r2SCAN predicts that trigonal CoNiCu4 [P3m1, no. 156] (remark: another spin order may be lower) has a magnetic moment of 2.50 μB per formula unit. PBEsol+SOC predicts that tetragonal Cu2MnSiSe4 [I-42m, no. 121] (remark: other calculations of this phase find no net moment) has a magnetic moment of 5.00 μB/formula unit. r2SCAN gives Na3W4O13 [I4/mmm] a net moment of 0.00 μB/formula unit. optB86b-vdW gives Pb4S7 [C2] a magnetic moment per formula unit of 0.00 μB. r2SCAN predicts that Mg8Al16O31 [R3m] has a total spin moment of 0.00 μB per formula unit. r²SCAN+rVV10 gives PdIBr [P21/c] a net moment per formula unit of 0.00 μB. r²SCAN+rVV10 gives monoclinic LiInUSe3 [P21/m, no. 11] a net magnetic moment of 0.00 μB per formula unit. PBEsol predicts that NbPt5P [P4/mmm] has a net magnetic moment of 0.00 μB per formula unit. r2SCAN gives orthorhombic ThSiS [Imm2, no. 44] a net magnetic moment of 0.00 μB per formula unit. PBE predicts that rhombohedral Fe3Co3Ga2 [R-3m, no. 166] (remark: not the ground state; doubtful) has a magnetic moment of 1.99 μB per formula unit. LDA gives tetragonal Sb2IrCoO6 [P4mm, no. 99] (remark: another spin order may be lower) a total spin moment per formula unit of 2.81 μB. r2SCAN predicts that rhombohedral PrMg4Zn [R3m, no. 160] (remark: 4f moments left out) has a net magnetic moment of 0.00 μB per formula unit. r²SCANh gives trigonal Sr3Ga4O6S3 [P312, no. 149] a magnetic moment per formula unit of 0.00 μB. PBEsol gives CdCePd [P-62m] a net moment m per formula unit of 0.56 Bohr magnetons. r2SCAN gives CrB-type ThPt a total spin moment per formula unit of 0.00 μB. r²SCAN+rVV10 predicts that rhombohedral TlReCl6 [R-3, no. 148] has a total spin moment per formula unit of 2.0 μB. r2SCAN predicts that tetragonal Cu2In2TiS4 [P42/mcm, no. 132] has a total spin moment of 0.00 μB per formula unit. r2SCAN gives tetragonal Pt3Ge5 [P4/mmm, no. 123] a total magnetic moment per formula unit of 0.00 μB. r2SCAN predicts that rhombohedral CsGdSe2 [R-3m, no. 166] (remark: other calculations of this phase find no net moment) has a net moment per formula unit of 7.0 μB. PBEsol predicts that orthorhombic FeCo3Pd [Imm2, no. 44] (remark: another spin order may be lower) has a net magnetic moment of 7.92 μB per formula unit. r2SCAN gives hexagonal LuZr2TaPbC3 [P-6m2, no. 187] a magnetic moment of 0.00 μB per formula unit. r2SCAN gives tetragonal LuCuGa3 [I4mm, no. 107] a magnetic moment per formula unit of 0.00 μB. r²SCANh gives monoclinic LiMg23MnMo7N32 [Cm, no. 8] a net moment per formula unit of 0.00 μB. r2SCAN gives rhombohedral SrPt2Ge [R-3m, no. 166] a total spin moment per formula unit of 0.00 μB. r2SCAN predicts that tetragonal Sr3Be2P2F4 [I4/mmm, no. 139] has a net moment of 0.00 μB/formula unit. HSEsol predicts that Cs2MgHgF6 [P63/mmc] has a magnetic moment per formula unit of 0.00 μB. r²SCAN+U gives monoclinic MnIn(BF4)F2 [C2, no. 5] a net magnetic moment of 5.00 μB per formula unit. r2SCAN predicts that In4Hf9N6 [P-3m1] has a net moment m per formula unit of 0.00 Bohr magnetons. OFR2 gives Fe3CoNi4 [P4/mmm] a net magnetic moment of 12.23 μB/formula unit. r2SCAN predicts that orthorhombic Ca2Ir3Al9 [Cmcm, no. 63] has a magnetic moment of 0.00 μB/formula unit. r2SCAN gives cubic Fe2CoRu [F-43m, no. 216] a net magnetic moment of 9.11 μB per formula unit. r²SCAN+SOC predicts that tetragonal MnSn2 [I4/mcm, no. 140] (remark: other calculations of this phase find no net moment) has a magnetic moment of 3.51 μB/formula unit.